Pb4Hf2TiSnO12 (I4mm) by MACE-MPA-0+D3(BJ) (machine-learned potential) → conventional cell volume 554.4 Å³, number of atoms in the cell 40
orthorhombic dipotassium selenide (K2Se) (Fdd2) by PBEsol+D3 → conventional cell volume 803.7 Å³, number of atoms in the cell 24
tetragonal Te4Ti5 (I4/m) by r²SCAN → conventional cell volume 390.4 Å³, number of formula units Z 2
tetragonal BeCdS2 (I-42d) by HSE06+D3 → conventional cell volume (16 atoms) 292.3 Å³
rhombohedral Mo3W (R-3m) by MACE-MPA-0 (machine-learned potential) → conventional cell volume (hexagonal axes) 189.1 Å³, number of formula units Z 3
tetragonal Cs2HgO2 (I4/mmm) by MACE-MPA-0 (machine-learned potential) → conventional cell volume 293.8 Å³, number of formula units Z 2
tetragonal Ge2S6Si (P4_2/m) by r²SCAN+rVV10 → conventional cell volume 416.9 Å³, number of atoms in the cell 18
FeNi3Al2 (P-3m1) by r²SCAN → conventional cell volume (Z = 1) 69.78 Å³
trigonal MnNb2W6 (P-3m1) by r²SCAN → conventional cell volume (9 atoms) 143.3 Å³
orthorhombic Au2LaZn5 (Immm) by r²SCAN → conventional cell volume (Z = 2) 298.9 Å³
HfTiO4 (I-4m2) by SevenNet-0 (machine-learned potential) → conventional cell volume (12 atoms) 156.1 Å³
NbFeIrAl (F-43m) by PET-OMat-S (machine-learned potential) → conventional cell volume (16 atoms) 231.5 Å³, volume per atom 14.47 Å³
monoclinic HfSe6Ti2 (C2/m) by rev-vdW-DF2 → conventional cell volume (Z = 2) 407.1 Å³
tetragonal ordered PbZr0.5Ti0.5O3 (P4/mmm) by MACE-MPA-0 (machine-learned potential) → conventional cell volume (10 atoms) 137.8 Å³
monoclinic Ca4ClF7 (Pm) by PBEsol → conventional cell volume 182.4 Å³, number of formula units Z 1
orthorhombic Al2N6Sc3Y (Pmm2) by PET-MAD-S 1.6+D3(BJ) (machine-learned potential) → conventional cell volume (Z = 1) 130.1 Å³
hexagonal CaNi3Zn2 (P6/mmm) by PBEsol → conventional cell volume 85.92 Å³, number of formula units Z 1, volume per atom 14.32 Å³
orthorhombic ordered W0.25Mo0.75C (Imm2) by MACE-MPA-0 (machine-learned potential) → conventional cell volume 164.5 Å³, number of atoms in the cell 16
monoclinic La4LiO10ScTi (P2_1) by r²SCAN → conventional cell volume 453.6 Å³, number of atoms in the cell 34
tetragonal Ga4MnRe3Si4 (I4mm) by PET-OMat-S (machine-learned potential) → conventional cell volume (24 atoms) 327.8 Å³
orthorhombic FeTa5 (Cmmm) by HSE06 → conventional cell volume 200.5 Å³, number of atoms in the cell 12, volume per atom 16.71 Å³
BeSe (P-3m1) by LDA → conventional cell volume 69.90 Å³, number of formula units Z 2
trigonal Ge2SbScTe5 (P3m1) by rev-vdW-DF2 → conventional cell volume 262.3 Å³, number of atoms in the cell 9, volume per atom 29.15 Å³
tetragonal FeGePb (P4/mbm) by r²SCAN → conventional cell volume 227.6 Å³, number of atoms in the cell 12